First-principles data

We ran r2SCAN meta-GGA on CaGa2S4 (Cccm) and found that its volume of the unit cell is 621.3 Å³ and its number of formula units Z is 4.

When the rubidium potassium nickel fluoride Rb₂KNi₃F₉ (#123) is calculated with PBE+U, the cell volume V (Z = 1) is 208.4 Å³ and the volume per atom is 13.89 Å³.

When chalcopyrite silver indium selenide is calculated with PET-OMat-S+D3(BJ) (machine-learned potential), the unit cell volume is 444.3 Å³ and the number of atoms in the cell is 16.

When the Mn-In compound MnIn (#191) is calculated with r2SCAN meta-GGA, the volume of the conventional unit cell (Z = 3) is 127.9 Å³.

When tetradymite-type Sb₂SeTe₂ is calculated with PET-OMAD-S+D3(BJ) (machine-learned potential), the unit cell volume (hexagonal axes) is 420.1 Å³, the number of atoms in the cell is 15 and the volume per atom is 28.01 Å³.

When Hg₅SSe₂Te₂ (#160) is calculated with revPBE, the unit-cell volume (hexagonal axes, 30 atoms) is 962.0 Å³.

When FO₃SbSe (#11) is calculated with r2SCAN+rVV10, the conventional cell volume (Z = 2) is 195.0 Å³.

When the niobium aluminum carbide Nb₂AlC (#166) is calculated with r2SCAN meta-GGA, the cell volume V (hexagonal axes) is 177.8 Å³ and the number of formula units Z is 3.